EAM (force field) predicts that Al2Ni9Pd in P4/mmm has a unit cell volume of 144.9 Å³, a number of formula units Z of 1 and a volume per atom of 12.07 Å³.
DFT-r2SCAN predicts that ScHfOsIr in F-43m has a unit cell volume of 269.1 Å³, a number of formula units Z of 4 and a volume per atom of 16.82 Å³.
r²SCAN+rVV10 predicts that Tl3ScSb2Te6 in C2/m has a unit cell volume (Z = 2) of 785.0 Å³ and a volume per atom of 32.71 Å³.
DFT-PBEsol predicts that Zn3Cd2Rh in P4/mmm has a unit cell volume of 95.21 Å³, a number of formula units Z of 1 and a volume per atom of 15.87 Å³.
DFT-r2SCAN predicts that Ga2GeTe in I-42d has a unit cell volume of 424.3 Å³ and a number of atoms in the cell of 16.
optPBE-vdW predicts that Ga2In2PSb3 in R-3m has a unit cell volume (hexagonal axes, 24 atoms) of 607.5 Å³ and a volume per atom of 25.31 Å³.
r²SCAN+rVV10 predicts that MoCd8Hg3Te8Se4 in Cm has a unit cell volume (Z = 2) of 1549 Å³.
DFT-PBEsol predicts that CaScPt2Ga2 in P-3m1 has a unit cell volume (6 atoms) of 113.0 Å³.